First-principles data

## Bi2IrVTe6 (No. 2)
r²SCAN+rVV10 results
conventional cell volume: 1179 Å³
number of atoms in the cell: 40

## Ta3Mo5 (No. 229)
optB88-vdW results
conventional cell volume: 264.5 Å³
number of formula units Z: 2

## Sc6CuTeSe (P-62c)
PET-OMat-S (machine-learned potential) results
conventional cell volume: 380.2 Å³
number of formula units Z: 2

## MgCd2ZnTe4 (No. 25)
PBEsol results
conventional cell volume (8 atoms): 258.5 Å³

## Pb4SnSe5 (No. 139)
LDA results
conventional cell volume (Z = 2): 555.9 Å³
volume per atom: 27.79 Å³

## Ag3Te2 (No. 99)
SCAN results
conventional cell volume: 121.8 Å³
number of atoms in the cell: 5
volume per atom: 24.36 Å³

## SrO3 (No. 41)
r²SCAN+D4 results
conventional cell volume: 225.8 Å³
number of formula units Z: 4
volume per atom: 14.12 Å³

## OI-TiO2 (Pbca)
r2SCAN results
conventional cell volume: 221.8 Å³
number of formula units Z: 8

## HfZrSi2S2 (Imma)
RPBE results
conventional cell volume: 414.0 Å³
number of atoms in the cell: 24

## 3R-TaSe2 (No. 160)
r²SCAN+D3(BJ) results
conventional cell volume (hexagonal axes): 198.9 Å³
number of formula units Z: 3

## ordered Ge0.75Si0.25O2 (No. 12)
r2SCAN results
conventional cell volume (24 atoms): 214.6 Å³

## MgSn(BO3)2 (R-3)
r²SCANh results
conventional cell volume (hexagonal axes): 285.3 Å³
number of atoms in the cell: 30

## SrI2 (No. 61)
r2SCAN results
conventional cell volume: 1025 Å³
number of formula units Z: 8
volume per atom: 42.70 Å³

## TaNi6Ga (P4/mmm)
PET-OMat-S (machine-learned potential) results
conventional cell volume (Z = 1): 94.68 Å³

## LiBaLaWO6 (No. 15)
HSE06 results
conventional cell volume: 518.8 Å³
number of formula units Z: 4

## ordered Ta1.5Nb1.5Pt (No. 155)
r2SCAN results
conventional cell volume (hexagonal axes, 24 atoms): 414.1 Å³

## ordered Hg0.5Zn0.5Se (No. 156)
Stillinger-Weber (force field) results
conventional cell volume (16 atoms): 404.4 Å³

## K3Fe2S4 (No. 11)
r2SCAN results
conventional cell volume: 460.6 Å³
number of atoms in the cell: 18
volume per atom: 25.59 Å³

## ordered Si0.5Ge0.5 (No. 51)
GFN1-xTB (tight binding) results
conventional cell volume: 92.42 Å³
number of atoms in the cell: 4

## MgLaAlO4 (No. 39)
MACE-MPA-0 (machine-learned potential) results
conventional cell volume: 381.1 Å³
number of atoms in the cell: 28
volume per atom: 13.61 Å³

## WMoPt2 (No. 47)
rev-vdW-DF2 results
conventional cell volume: 60.98 Å³
number of formula units Z: 1

## ZrTiPd4 (No. 65)
MACE-MPA-0 (machine-learned potential) results
conventional cell volume: 200.5 Å³
number of formula units Z: 2

## ReRu (No. 164)
PBEsol results
conventional cell volume (4 atoms): 55.82 Å³

## In5N4P (No. 160)
r2SCAN results
conventional cell volume (hexagonal axes): 520.3 Å³
number of formula units Z: 3